Calculations on Ba$_{2}$AuScO$_{4}$ (barium gold scandium oxide) (space group P4/mmm) (temp. 300 K) with DFT-r2SCAN yield a median mean free path of heat carriers of 8.0 nm, a median group speed of heat-conducting phonon modes of 2.6 km/s and a median phonon scattering time for heat-carrying modes of 4.8 ps. With DFT-r2SCAN, we obtain for YHfSbO$_{6}$ (space group P$\bar{3}$1c) (temp. 600 K) a median mean free path of heat carriers of 29 nm, a median group speed of heat-conducting phonon modes of 2.9 km/s and a median phonon scattering time for heat-carrying modes of 7.5 ps. With DFT-r2SCAN, we obtain for half-Heusler HfCoSb (temp. 600 K) a median mean free path of heat carriers of 30 nm, a median group speed of heat-conducting phonon modes of 2.7 km/s and a median phonon scattering time for heat-carrying modes of 10 ps. Calculations on DySI (space group Pmmn) (temp. 300 K) with r2SCAN+rVV10 yield a median mean free path of heat carriers of 10 nm, a median group speed of heat-conducting phonon modes of 1.5 km/s and a median phonon scattering time for heat-carrying modes of 8.0 ps. With r2SCAN+U, we obtain for β-NiB$_{4}$O$_{7}$ (temp. 300 K) a median mean free path of heat carriers of 160 nm, a median group speed of heat-conducting phonon modes of 5.6 km/s and a median phonon scattering time for heat-carrying modes of 23 ps. With DFT-r2SCAN, we obtain for SrUO$_{4}$ (strontium uranium oxide) (space group R$\bar{3}$m) (temp. 300 K) a median mean free path of heat carriers of 20 nm, a median group speed of heat-conducting phonon modes of 2.8 km/s and a median phonon scattering time for heat-carrying modes of 7.3 ps. Calculations on SrGa2Te4 (space group Cccm) (at 600 K) with r2SCAN+rVV10 yield a median mean free path of heat carriers of 13 nm, a median group speed of heat-conducting phonon modes of 1.6 km/s and a median phonon scattering time for heat-carrying modes of 7.4 ps. With r2SCAN+rVV10, we obtain for CsSnSe3 (space group P-1) (at 300 K) a median mean free path of heat carriers of 14 nm, a median group speed of heat-conducting phonon modes of 1.4 km/s and a median phonon scattering time for heat-carrying modes of 8.6 ps. With DFT-r2SCAN, we obtain for La$_{2}$N$_{2}$Se (space group C2/c) (temp. 300 K) a median mean free path of heat carriers of 22 nm, a median group speed of heat-conducting phonon modes of 2.4 km/s and a median phonon scattering time for heat-carrying modes of 8.2 ps. With DFT-r2SCAN, we obtain for Zn4OS3 (space group P-43m) (at 300 K) a median mean free path of heat carriers of 240 nm, a median group speed of heat-conducting phonon modes of 2.9 km/s and a median phonon scattering time for heat-carrying modes of 87 ps. Calculations on Ca$_{2}$ZnAsP (space group Cmc2$_{1}$) (temp. 300 K) with DFT-r2SCAN yield a median mean free path of heat carriers of 23 nm, a median group speed of heat-conducting phonon modes of 2.7 km/s and a median phonon scattering time for heat-carrying modes of 7.7 ps. With DFT-r2SCAN, we obtain for CoScTe (space group F-43m) (at 600 K) a median mean free path of heat carriers of 19 nm, a median group speed of heat-conducting phonon modes of 2.9 km/s and a median phonon scattering time for heat-carrying modes of 6.4 ps. With r2SCAN+rVV10, we obtain for CdPtCl6 (space group P-31c) (at 300 K) a median mean free path of heat carriers of 25 nm, a median group speed of heat-conducting phonon modes of 1.5 km/s and a median phonon scattering time for heat-carrying modes of 14 ps. With r2SCAN+U, we obtain for Co$_{3}$Cr$_{4}$(PO$_{4}$)$_{6}$ (space group P$\bar{1}$) (temp. 300 K) a median mean free path of heat carriers of 57 nm, a median group speed of heat-conducting phonon modes of 3.9 km/s and a median phonon scattering time for heat-carrying modes of 12 ps. With r2SCAN+U, we obtain for Y$_{2}$Ni$_{2}$O$_{7}$ (yttrium nickel oxide) (space group Fd$\bar{3}$m) (temp. 300 K) a median mean free path of heat carriers of 84 nm, a median group speed of heat-conducting phonon modes of 4.1 km/s and a median phonon scattering time for heat-carrying modes of 19 ps. With r2SCAN+U, we obtain for Sr4FePtO8 (space group Cmmm) (at 300 K) a median mean free path of heat carriers of 21 nm, a median group speed of heat-conducting phonon modes of 3.0 km/s and a median phonon scattering time for heat-carrying modes of 7.3 ps. With DFT-r2SCAN, we obtain for Mg2Pb (space group Fm-3m) (at 300 K) a median mean free path of heat carriers of 31 nm, a median group speed of heat-conducting phonon modes of 1.8 km/s and a median phonon scattering time for heat-carrying modes of 22 ps. Calculations on BaLa$_{2}$S$_{4}$ (barium lanthanum sulfide) (space group Pnma) (temp. 300 K) with r2SCAN+rVV10 yield a median mean free path of heat carriers of 26 nm, a median group speed of heat-conducting phonon modes of 2.2 km/s and a median phonon scattering time for heat-carrying modes of 11 ps. Calculations on Ta6S (space group P-1) (at 600 K) with DFT-r2SCAN yield a median mean free path of heat carriers of 29 nm, a median group speed of heat-conducting phonon modes of 2.2 km/s and a median phonon scattering time for heat-carrying modes of 12 ps. With DFT-r2SCAN, we obtain for Cr3Ge (space group Pm-3n) (at 600 K) a median mean free path of heat carriers of 11 nm, a median group speed of heat-conducting phonon modes of 2.8 km/s and a median phonon scattering time for heat-carrying modes of 4.1 ps. With DFT-r2SCAN, we obtain for Pd17Se15 (space group Pm-3m) (at 600 K) a median mean free path of heat carriers of 21 nm, a median group speed of heat-conducting phonon modes of 1.8 km/s and a median phonon scattering time for heat-carrying modes of 9.4 ps. Calculations on Ga$_{2}$Al$_{2}$GeO$_{8}$ (space group C2/m) (temp. 300 K) with DFT-r2SCAN yield a median mean free path of heat carriers of 79 nm, a median group speed of heat-conducting phonon modes of 4.1 km/s and a median phonon scattering time for heat-carrying modes of 17 ps. With DFT-r2SCAN, we obtain for CuAu-ordered CuInS$_{2}$ (space group P$\bar{4}$m2) (temp. 300 K) a median mean free path of heat carriers of 180 nm, a median group speed of heat-conducting phonon modes of 2.4 km/s and a median phonon scattering time for heat-carrying modes of 70 ps. With r2SCAN+rVV10, we obtain for ordered Ga$_{0.75}$Al$_{0.25}$Se (space group P6$_{3}$mc) (temp. 300 K) a median mean free path of heat carriers of 110 nm, a median group speed of heat-conducting phonon modes of 2.1 km/s and a median phonon scattering time for heat-carrying modes of 42 ps. Calculations on Sr$_{2}$BiNiO$_{6}$ (strontium bismuth nickel oxide) (space group I4/m) (temp. 300 K) with r2SCAN+U yield a median mean free path of heat carriers of 6.7 nm, a median group speed of heat-conducting phonon modes of 2.4 km/s and a median phonon scattering time for heat-carrying modes of 2.8 ps. Calculations on PrB2O4Cl (space group P-1) (at 300 K) with DFT-r2SCAN yield a median mean free path of heat carriers of 5.6 nm, a median group speed of heat-conducting phonon modes of 3.4 km/s and a median phonon scattering time for heat-carrying modes of 2.1 ps. Calculations on Ba$_{3}$Mg$_{2}$As$_{4}$ (barium magnesium arsenide) (space group C2/m) (temp. 300 K) with r2SCAN+rVV10 yield a median mean free path of heat carriers of 23 nm, a median group speed of heat-conducting phonon modes of 2.0 km/s and a median phonon scattering time for heat-carrying modes of 11 ps. Calculations on Lu$_{3}$CuO$_{6}$ (lutetium copper oxide) (space group P$\bar{1}$) (temp. 300 K) with DFT-r2SCAN yield a median mean free path of heat carriers of 82 nm, a median group speed of heat-conducting phonon modes of 2.7 km/s and a median phonon scattering time for heat-carrying modes of 31 ps. With r2SCAN+rVV10, we obtain for ZrTeSe4 (space group P2/m) (at 300 K) a median mean free path of heat carriers of 46 nm, a median group speed of heat-conducting phonon modes of 2.3 km/s and a median phonon scattering time for heat-carrying modes of 23 ps. Calculations on SrTaAsO$_{6}$ (space group P312) (temp. 600 K) with DFT-r2SCAN yield a median mean free path of heat carriers of 11 nm, a median group speed of heat-conducting phonon modes of 2.6 km/s and a median phonon scattering time for heat-carrying modes of 4.0 ps. Calculations on Ba$_{2}$MoO$_{5}$ (barium molybdenum oxide) (space group Pna2$_{1}$) (temp. 300 K) with DFT-r2SCAN yield a median mean free path of heat carriers of 14 nm, a median group speed of heat-conducting phonon modes of 2.2 km/s and a median phonon scattering time for heat-carrying modes of 6.6 ps. Calculations on MoMn$_{2}$P$_{12}$ (molybdenum manganese phosphide) (space group C2/c) (temp. 300 K) with DFT-r2SCAN yield a median mean free path of heat carriers of 100 nm, a median group speed of heat-conducting phonon modes of 4.8 km/s and a median phonon scattering time for heat-carrying modes of 20 ps.